Computed values

Mo₃Ag in P4/mmm was studied in PET-OMAD-S (machine-learned potential), where its lowest optical phonon at the zone centre (negative if imaginary) equals 64.84 cm⁻¹.